Computed values

We ran r2SCAN+rVV10 with HSE06 band edges on the Fe_Cu defect in BaCuTe₃Y in Cmcm and found that its E_ZPL (hole capture, initial charge 0) is 0.58 eV, its reorganization energy for hole capture by the q = 0 defect is 0.25 eV, its average phonon energy ⟨ħω⟩ for hole trapping at a defect of charge 0 is 16 meV, its Huang–Rhys factor S (lower bound, hole capture, q = 0) is 15.6, its crossing-point barrier for nonradiative multiphonon hole capture by the center in charge state 0 is 0.11 eV and its photoluminescence peak energy for radiative recombination of a valence-band hole with the defect in charge state 0 is 0.33 eV.
We ran r2SCAN with HSE06 band edges on the V_Se defect in AgAlSSe in Cc and found that its E_ZPL (hole capture, initial charge -1) is 2.20 eV, its reorganization energy for hole capture by the q = -1 defect is 0.33 eV, its average phonon energy ⟨ħω⟩ for hole trapping at a defect of charge -1 is 28 meV, its Huang–Rhys factor S (lower bound, hole capture, q = -1) is 11.8, its crossing-point barrier for nonradiative multiphonon hole capture by the center in charge state -1 is 2.66 eV and its photoluminescence peak energy for radiative recombination of a valence-band hole with the defect in charge state -1 is 1.87 eV.
When the V_O defect in γ-tungstia (Wyckoff position 4e at (0.22, 0.04, 0.51)) is calculated with DD-RSH-CAM (remark: further charges may be stable), the E_ZPL (hole capture, initial charge +1) is 3.23 eV, the reorganization energy for hole capture by the q = +1 defect is 0.46 eV, the average phonon energy ⟨ħω⟩ for hole trapping at a defect of charge +1 is 105 meV, the crossing-point barrier for nonradiative multiphonon hole capture by the center in charge state +1 is 4.20 eV, the photoluminescence peak energy for radiative recombination of a valence-band hole with the defect in charge state +1 is 2.77 eV and the luminescence band width at room temperature for capture of a hole by the defect with charge +1 is 0.53 eV.
We ran r2SCAN+rVV10 with HSE06 band edges on the Nb_Mo defect in molybdic anhydride-II in P2₁/m and found that its ZPL energy for electron capture by the 0 charge state is 2.10 eV, its reorganization energy for electron capture by the q = 0 defect is 1.14 eV, its ⟨ħω⟩ (e⁻ capture, initial q = 0) is 72 meV, its lower bound to the Huang-Rhys S factor for electron capture at a centre in charge state 0 is 15.9, its classical activation energy for non-radiative electron capture by a centre of charge 0 is 0.21 eV and its photoluminescence peak energy for radiative recombination of a conduction-band electron with the defect in charge state 0 is 0.97 eV.
When the Nᵢ defect in c-boron nitride is calculated with HSE06, the ZPL energy for electron capture by the 0 charge state is 2.46 eV, the reorganization energy for electron capture by the q = 0 defect is 0.71 eV, the ⟨ħω⟩ (e⁻ capture, initial q = 0) is 152 meV, the lower bound to the Huang-Rhys S factor for electron capture at a centre in charge state 0 is 4.7, the classical activation energy for non-radiative electron capture by a centre of charge 0 is 1.08 eV and the photoluminescence peak energy for radiative recombination of a conduction-band electron with the defect in charge state 0 is 1.75 eV.
When the V_Zn defect in ordered AgCd₀.₅Zn₁.₅GaS₄ in P1 (on the 1a site, fractional coordinates 0.49, 0.83, 0.76) is calculated with r2SCAN with HSE06 band edges (remark: further charges may be stable), the ZPL energy for electron capture by the -1 charge state is 1.66 eV, the reorganization energy for electron capture by the q = -1 defect is 0.27 eV, the ⟨ħω⟩ (e⁻ capture, initial q = -1) is 32 meV, the lower bound to the Huang-Rhys S factor for electron capture at a centre in charge state -1 is 8.4, the classical activation energy for non-radiative electron capture by a centre of charge -1 is 1.81 eV and the photoluminescence peak energy for radiative recombination of a conduction-band electron with the defect in charge state -1 is 1.39 eV.
We ran r2SCAN with HSE06 band edges on C on N's site in Ge3N4 in P31c (site 2a at 0 0 0.3) and found that its E_ZPL (hole capture, initial charge -1) is 2.27 eV, its reorganization energy for hole capture by the q = -1 defect is 0.72 eV, its average phonon energy ⟨ħω⟩ for hole trapping at a defect of charge -1 is 59 meV, its Huang–Rhys factor S (lower bound, hole capture, q = -1) is 12.1, its crossing-point barrier for nonradiative multiphonon hole capture by the center in charge state -1 is 0.84 eV and its photoluminescence peak energy for radiative recombination of a valence-band hole with the defect in charge state -1 is 1.55 eV.
We ran r2SCAN with HSE06 band edges on the Ti_Ta defect in F₇SrTa in P2₁/m and found that its ZPL energy for electron capture by the 0 charge state is 5.70 eV, its reorganization energy for electron capture by the q = 0 defect is 2.33 eV, its ⟨ħω⟩ (e⁻ capture, initial q = 0) is 58 meV, its lower bound to the Huang-Rhys S factor for electron capture at a centre in charge state 0 is 40.3, its classical activation energy for non-radiative electron capture by a centre of charge 0 is 1.22 eV and its photoluminescence peak energy for radiative recombination of a conduction-band electron with the defect in charge state 0 is 3.37 eV.
When Te on Al's site in YAlTeO6 in P-31c is calculated with r2SCAN with HSE06 band edges (remark: further charges may be stable), the E_ZPL (hole capture, initial charge +2) is 2.92 eV, the reorganization energy for hole capture by the q = +2 defect is 1.65 eV, the average phonon energy ⟨ħω⟩ for hole trapping at a defect of charge +2 is 71 meV, the Huang–Rhys factor S (lower bound, hole capture, q = +2) is 23.3, the crossing-point barrier for nonradiative multiphonon hole capture by the center in charge state +2 is 0.24 eV and the photoluminescence peak energy for radiative recombination of a valence-band hole with the defect in charge state +2 is 1.27 eV.
We ran r2SCAN+rVV10 with HSE06 band edges on the V_Se defect in CdGa₄Sb₄Se in R3m and found that its E_ZPL (hole capture, initial charge -1) is 0.64 eV, its reorganization energy for hole capture by the q = -1 defect is 0.30 eV, its average phonon energy ⟨ħω⟩ for hole trapping at a defect of charge -1 is 9 meV, its Huang–Rhys factor S (lower bound, hole capture, q = -1) is 32.2, its crossing-point barrier for nonradiative multiphonon hole capture by the center in charge state -1 is 0.09 eV and its photoluminescence peak energy for radiative recombination of a valence-band hole with the defect in charge state -1 is 0.33 eV.
We ran r2SCAN with HSE06 band edges on V on Be's site in Be2TeS in I-42d (remark: further charges may be stable) and found that its ZPL energy for electron capture by the +1 charge state is 1.85 eV, its reorganization energy for electron capture by the q = +1 defect is 0.29 eV, its ⟨ħω⟩ (e⁻ capture, initial q = +1) is 40 meV, its lower bound to the Huang-Rhys S factor for electron capture at a centre in charge state +1 is 7.3, its classical activation energy for non-radiative electron capture by a centre of charge +1 is 2.13 eV and its photoluminescence peak energy for radiative recombination of a conduction-band electron with the defect in charge state +1 is 1.57 eV.
We ran r2SCAN with HSE06 band edges on the Sm_Ca defect in Ca₂O₄Ti in Pnma (Wyckoff site 4c, atomic coordinates 0.22, 0.25, 0.49) (remark: further charges may be stable) and found that its E_ZPL (hole capture, initial charge 0) is 4.45 eV, its reorganization energy for hole capture by the q = 0 defect is 1.24 eV, its average phonon energy ⟨ħω⟩ for hole trapping at a defect of charge 0 is 70 meV, its Huang–Rhys factor S (lower bound, hole capture, q = 0) is 17.6, its crossing-point barrier for nonradiative multiphonon hole capture by the center in charge state 0 is 2.09 eV and its photoluminescence peak energy for radiative recombination of a valence-band hole with the defect in charge state 0 is 3.21 eV.